| crystal | symmetry | functional | result |
|---|---|---|---|
| monoclinic Rb2Al2Sb3 | C2/m | HSE | calculated E_gap 0.00 eV |
| rhombohedral ZrV6Sn4 | R-3m | r²SCAN | magnetization 0.021 T; Fermi-level spin polarization 17 % |